GFN1-xTB (tight binding) run on Ge9SnSi2 (Cm) finished: unit cell volume (24 atoms) = 585.9 Å³
rMS-RPBEl run on FeP (iron(III) phosphide) (I4/mmm) finished: unit cell volume (Z = 2) = 52.87 Å³
HSE06 run on MgSb2O6 (magnesium antimonate) (P312) finished: unit cell volume = 96.66 Å³, number of formula units Z = 1
r2SCAN run on SnGa4S7 (Pmn2_1) finished: unit cell volume = 571.0 Å³, number of formula units Z = 2
PET-OMat-S (machine-learned potential) run on In2Fe3Ti (P4/mmm) finished: unit cell volume = 90.46 Å³, number of atoms in the cell = 6, volume per atom = 15.08 Å³
PBEsol run on Ir5WTa6 (Cmmm) finished: unit cell volume = 381.0 Å³, number of atoms in the cell = 24, volume per atom = 15.88 Å³
PBEsol run on GeSi3 (P3m1) finished: unit cell volume = 82.97 Å³, number of formula units Z = 1
r2SCAN run on Ho3Mn3Fe8B4 (P6/mmm) finished: unit cell volume (18 atoms) = 230.4 Å³
HSE06 run on InSb (indium monoantimonide) (R-3m) finished: unit cell volume (hexagonal axes, Z = 3) = 167.6 Å³
PBEsol run on Sc3BSn (Pm-3m) finished: unit cell volume (Z = 1) = 97.62 Å³
r2SCAN run on Mg2Ge3O8 (P4_332) finished: unit cell volume = 561.6 Å³, number of atoms in the cell = 52
r2SCAN+rVV10 run on Sr2Ga2I (P63/mmc) finished: unit cell volume = 302.2 Å³, number of formula units Z = 2
AM05 run on SnZr3O8 (P-43m) finished: unit cell volume (Z = 1) = 135.0 Å³
r2SCAN run on Sn2InCsF8 (P-1) finished: unit cell volume = 225.8 Å³, number of atoms in the cell = 12
MACE-MPA-0 (machine-learned potential) run on AgSbSe2S (Cmc2_1) finished: unit cell volume = 496.2 Å³, number of atoms in the cell = 20
r2SCAN+D3(BJ) run on tellurium-I finished: unit cell volume = 102.7 Å³, number of atoms in the cell = 3, volume per atom = 34.23 Å³